Calculated properties

r2SCAN+rVV10 gives amorphous As₁₅S₈₅ (remark: a learned potential made the glass) a mean Born charge (As) of 1.49 e and a mean Born charge (S) of -0.27 e.
hybrid DFT (HSE06) gives F on O's site next to Hf on Al's site in α-Al2O3 [R-3c] (remark: some electrons of F_O–Hf_Al(-4) may be the host's own) a net spin moment (charge -4) of 0 μB.
r2SCAN+rVV10 gives hexagonal AsF₅ (arsenic pentafluoride) [P6₃/mmc] an energy of formation of -2.25 eV per atom.
HSE06+SOC predicts that p-type conduction in N-niobium pentoxide [C2/m] (remark: The holes are so heavy that they may hop rather than move in bands, which the calculation assumes) has a Seebeck coefficient at 600 K (doping 1e+18 per cm³) of 758 μV/K, a Seebeck coefficient at 600 K (doping 1e+19 per cm³) of 560 μV/K, a Seebeck coefficient at 600 K (doping 1e+20 per cm³) of 361 μV/K and a Seebeck coefficient at 600 K (doping 1e+21 per cm³) of 156 μV/K.
r2SCAN+rVV10 predicts that the silver indium selenide (110) [I4̄2d]/germanium selenide (100) [Pnma] interface has a work of separation of 0.311 J/m², a shortest distance across of 2.84 Å and an interface dipole of 0.442 eV.
r2SCAN+rVV10 predicts that the RbErO₂(0001) [R3̄m]/calcium magnesium nitride (0001) [P3̄m1] interface has a work of separation of 0.163 J/m², a shortest distance across of 3.97 Å and an interface dipole of -0.478 eV.
DFT (r2SCAN) gives CeNF [R-3m] an electron density of states mass of 33 m_e, an effective density of conduction states at 300 K of 4.8e+21 per cm³, a distance to the next conduction band of 0.03 eV, a hole mass of 1.5 m_e, a hole density of states mass of 5.5 m_e and an effective density of valence states at 300 K of 3.2e+20 per cm³.
r2SCAN with HSE06 band edges gives Rh₂Si on top of silicon(001), with Cl segregation (remark: this method failed its lab check) an electron barrier of 0.67 eV and a hole barrier of 0.45 eV.